{"formula": "B5P2AsBiSb", "sg": "#1", "xc": "r²SCAN", "conventional cell volume [Å³]": 147.1, "number of formula units Z": 1}
{"formula": "alpha′-Ag3In", "sg": "#221", "xc": "PET-OMAD-S (machine-learned potential)", "conventional cell volume [Å³]": 71.02, "number of formula units Z": 1, "volume per atom [Å³]": 17.76}
{"formula": "Ta2GaC MAX phase", "xc": "r²SCAN", "conventional cell volume (8 atoms) [Å³]": 113.3}
{"formula": "CoPt3Si8", "sg": "#65", "xc": "MACE-MPA-0 (machine-learned potential)", "conventional cell volume [Å³]": 372.9, "number of formula units Z": 2}
{"formula": "Cs2MgGeS4", "sg": "#121", "xc": "GGA-PBEsol", "conventional cell volume (16 atoms) [Å³]": 445.5}
{"formula": "Zn4PS2Br", "sg": "Pmn21", "xc": "r²SCAN", "conventional cell volume (Z = 2) [Å³]": 341.6}
{"formula": "Rb2TaNbO6", "sg": "Pm", "xc": "GGA-PBEsol", "conventional cell volume [Å³]": 132.5, "number of atoms in the cell": 10}
{"formula": "Na2WS4", "sg": "#121", "xc": "r2SCAN+rVV10", "conventional cell volume [Å³]": 356.7, "number of atoms in the cell": 14}
{"formula": "TiWSeTe3", "sg": "#156", "xc": "r2SCAN+rVV10", "conventional cell volume [Å³]": 151.8, "number of atoms in the cell": 6}
{"formula": "Li2BaCd2Ge2", "sg": "#166", "xc": "GGA-PBEsol", "conventional cell volume (hexagonal axes) [Å³]": 463.8, "number of atoms in the cell": 21}
{"formula": "CaAgCl6", "sg": "#166", "xc": "r²SCAN", "conventional cell volume (hexagonal axes, Z = 3) [Å³]": 666.2}
{"formula": "BaCa2MgIn4", "sg": "#166", "xc": "r²SCAN", "conventional cell volume (hexagonal axes, Z = 3) [Å³]": 754.3}
{"formula": "Zr6Ru7Al16", "sg": "Fm-3m", "xc": "r2SCAN+rVV10", "conventional cell volume [Å³]": 1847, "number of formula units Z": 4, "volume per atom [Å³]": 15.92}
{"formula": "silicon dioxide", "sg": "#181", "xc": "LAK", "conventional cell volume [Å³]": 122.3, "number of atoms in the cell": 9}
{"formula": "spinel MnNi2O4", "xc": "SevenNet-l3i5 (machine-learned potential)", "remark": "not the ground state", "conventional cell volume [Å³]": 583.4, "number of formula units Z": 8}
{"formula": "antifluorite disodium sulfide", "sg": "#225", "xc": "r²SCAN", "conventional cell volume [Å³]": 274.2, "number of atoms in the cell": 12, "volume per atom [Å³]": 22.85}
{"formula": "magnesium germanium phosphide", "sg": "#122", "xc": "HSEsol", "conventional cell volume (Z = 4) [Å³]": 345.9, "volume per atom [Å³]": 21.62}
{"formula": "Th2GeO6", "sg": "#15", "xc": "r²SCAN", "conventional cell volume [Å³]": 983.5, "number of formula units Z": 8}
{"formula": "ZnMnF6", "sg": "#148", "xc": "GGA-PBE", "conventional cell volume (hexagonal axes, Z = 3) [Å³]": 306.0}
{"formula": "Gd3InS6", "sg": "#58", "xc": "r²SCAN", "conventional cell volume [Å³]": 874.8, "number of atoms in the cell": 40, "volume per atom [Å³]": 21.87}
{"formula": "chalcopyrite CuInSe2", "sg": "I-42d", "xc": "PET-OMAD-S (machine-learned potential)", "conventional cell volume (16 atoms) [Å³]": 385.5}
{"formula": "UCu5In", "sg": "#62", "xc": "r²SCAN", "conventional cell volume [Å³]": 432.6, "number of formula units Z": 4}
{"formula": "LiMgTaO4", "sg": "#74", "xc": "r²SCAN", "conventional cell volume (28 atoms) [Å³]": 316.4}
{"formula": "TaNbC2", "sg": "#187", "xc": "GGA-PBEsol", "conventional cell volume [Å³]": 136.1, "number of atoms in the cell": 12}